Calculated properties

With DFT-r2SCAN, we obtain for C2 Ti1 W1 [P4/mmm] a formation enthalpy of -0.5 eV atom⁻¹.

Calculations on Au1 Pt1 Rh2 Sc4 [R-3m] with DFT-r2SCAN yield a product of resistivity and electron mean free path along the least favourable axis of 9.59 ×10⁻¹⁶ Ω m².

Calculations on Hf1 Se5 [Cmcm] with r2SCAN+D4 yield an energy cost of exfoliation per unit area (ΔE_exf) of 13.8 meV/Å² and an exfoliation energy excluding the vdW contribution of 3.9 meV/Å².

With DFT-r2SCAN, we obtain for Ga1 La1 O8 P2 [P-3] an average volume of lanthanum atoms by Bader partitioning of 18.1 Å^3, an average volume of gallium atoms by Bader partitioning of 6.6 Å^3, an average volume of phosphorus atoms by Bader partitioning of 2.7 Å^3 and an average volume of oxygen atoms by Bader partitioning of 14.0 Å^3.